Calculated properties

1. Te(0001) surface [P3₁21], 9.9 Å film: PBEsol+D3(BJ) work function φ 4.62 eV [lab value: Te (A8, P3121): work function = 4.76 eV (photoelectric)]
2. Th3Pt4 [R-3], (14-50) surface: r²SCAN work function φ 3.33 eV